| Compound | Symmetry | Theory | Remark | Energy relative to the P4/mmm structure [meV/atom] |
|---|---|---|---|---|
| O6 Sr1 Ta2 | P3̄1m, no. 162 | DFT-LDA | doubtful: it includes the strain energy of another functional's geometry | 37.04 |